r2SCAN+SOC run on La2 Mg1 S5 Zn1 [No. 36], holes finished: highest power factor normalised by the relaxation time at 300 K with a Seebeck coefficient of magnitude no less than 100 microvolts per K = 7.0 ×10¹⁰ W/(m K² s)
HSE06+SOC run on Al1 Co1 Mn1 Ta1 [No. 216], electrons finished: (PF/τ)_max (300 K) = 19 ×10¹⁰ W/(m K² s), (PF/τ)_max (600 K) = 62 ×10¹⁰ W/(m K² s), (PF/τ)_max (900 K) = 100 ×10¹⁰ W/(m K² s)
r2SCAN+SOC run on O4 Sr2 Zr1 [No. 55], electrons finished: (PF/τ)_max (300 K) = 4.0 ×10¹⁰ W/(m K² s), (PF/τ)_max (600 K) = 11 ×10¹⁰ W/(m K² s), (PF/τ)_max (900 K) = 20 ×10¹⁰ W/(m K² s)
HSE06+SOC run on Al1 Ga3 N4 [No. 6], electrons finished: (PF/τ)_max (300 K) = 2.0 ×10¹⁰ W/(m K² s), (PF/τ)_max (600 K) = 5.5 ×10¹⁰ W/(m K² s), (PF/τ)_max (900 K) = 9.9 ×10¹⁰ W/(m K² s)
r2SCAN+SOC run on Au1 O1 [No. 15], electrons (remark: The undoped crystal's own electrons and holes change the coefficient by 10 μV/K or more up to 10²¹ per cm³ at 300 K, up to 10²¹ at 600 K and up to 10²¹ at 900 K, and the second set's often at heavier doping and lower temperature too. Those values hang on the overlap, and on giving electrons and holes the same relaxation time. r2SCAN can close a real gap. HSE06 gives these bands a gap of 0.08 eV) finished: (PF/τ)_max (300 K) = 5.0 ×10¹⁰ W/(m K² s), (PF/τ)_max (600 K) = 13 ×10¹⁰ W/(m K² s), (PF/τ)_max (900 K) = 14 ×10¹⁰ W/(m K² s)
r2SCAN+SOC run on Cd1 Hg2 S2 Se1 [No. 36], holes (remark: The undoped crystal's own electrons and holes change the coefficient by 10 μV/K or more up to 10¹⁹ per cm³ at 600 K and up to 10²⁰ at 900 K, and the second set's often at heavier doping and lower temperature too. Those values, of which some even have their sign reversed, hang on the gap, and on giving electrons and holes the same relaxation time. r2SCAN usually makes a gap too narrow. HSE06 gives these bands a gap of 0.79 eV) finished: (PF/τ)_max (300 K) = 9.0 ×10¹⁰ W/(m K² s), (PF/τ)_max (600 K) = 28 ×10¹⁰ W/(m K² s), (PF/τ)_max (900 K) = 48 ×10¹⁰ W/(m K² s)
r2SCAN+SOC run on Ge1 Mg1 Sr1 [No. 62], holes (remark: The undoped crystal's own electrons and holes change the coefficient by 10 μV/K or more up to 10¹⁹ per cm³ at 600 K and up to 10²⁰ at 900 K, and the second set's often at heavier doping and lower temperature too. Those values, of which some even have their sign reversed, hang on the gap, and on giving electrons and holes the same relaxation time. r2SCAN usually makes a gap too narrow. HSE06 gives these bands a gap of 0.35 eV) finished: highest power factor normalised by the relaxation time at 300 K with a Seebeck coefficient of magnitude no less than 100 microvolts per K = 4.8 ×10¹⁰ W/(m K² s), highest power factor normalised by the relaxation time at 600 K with a Seebeck coefficient of magnitude no less than 100 microvolts per K = 18 ×10¹⁰ W/(m K² s)
r2SCAN+SOC run on Ba3 S5 Ti1 [No. 140], holes finished: highest power factor normalised by the relaxation time at 300 K with a Seebeck coefficient of magnitude no less than 100 microvolts per K = 9.5 ×10¹⁰ W/(m K² s)